{"compound": "monoclinic La2NiPN", "space_group": "P2_1/m, #11", "method": "r2SCAN meta-GGA", "volume-normalised absorption cross-section of a small spherical particle in water over 400–700 nm [μm²/μm³]": 14, "volume-normalised absorption cross-section of a small spherical particle in water over 700–1350 nm [μm²/μm³]": 5.0}
{"compound": "monoclinic Bi2Cu3O8", "space_group": "P2_1/c, #14", "method": "r2SCAN meta-GGA", "elastic stiffness C44 [GPa]": 25.9, "elastic stiffness C55 [GPa]": 57.9, "elastic stiffness C66 [GPa]": 44.3, "elastic stiffness C15 [GPa]": 17.2, "elastic stiffness C25 [GPa]": -4.9, "elastic stiffness C35 [GPa]": -10.9}